At the r2SCAN level, FeRh<sub>9</sub>Ga<sub>2</sub> in P4/mmm shows a net magnetization of 0.0 μB per atom.